Simulation summary

At the r2SCAN+rVV10 level, Sc5Te6 in P-3m1 shows an average volume per atom of 27.2 Å³ per atom. According to r²SCAN, the (11-1) TiTaN surface in P2/m has a work function Φ of 4.30 eV. According to r²SCAN, Ho3CuGeS7 in P63 has an average partial charge on holmium by Bader partitioning of 1.98 e, an average partial charge on copper by Bader partitioning of 0.38 e, an average partial charge on germanium by Bader partitioning of 1.44 e and an average partial charge on sulfur by Bader partitioning of -1.11 e. According to r²SCAN, SiS2 in Fd-3m has a mass density of 1.358 g cm⁻³, a ⟨dNN⟩ of 2.092 angstrom, a cell length a of 9.661 angstrom and an average S-site bond length (2 nearest neighbors) of 2.092 angstrom. When SiS2 (Ibam) is measured, the density is 2020 kg/m³, or 2.02 g/cm³ (298 K).